1. tetragonal EuZn2Sn2 (space group P4/nmm), 119Sn Mössbauer spectrum: r2SCAN mean isomer shift δ with respect to CaSnO3 or SnO2 1.98 mm/s
2. Zr2Ta4Sn3C3 (space group C2/c), 119Sn Mössbauer spectrum: r2SCAN mean isomer shift δ with respect to CaSnO3 or SnO2 1.93 mm/s